DFT results

C10H14N8NiO2 (space group C2/m)
functional: r²SCAN+rVV10 shifted to the HSE06 gap
energy at which direct absorption first reaches 1 per micrometre: 5.39 eV
calculated absorption threshold measured from the band-gap energy: 0.52 eV
energy at which direct absorption first reaches 10 per micrometre: 6.01 eV
direct-transition absorption coefficient α(589 nm): 0.00 per μm
ideal PCE at 0.5 μm absorber thickness (direct transitions only): 0.0 %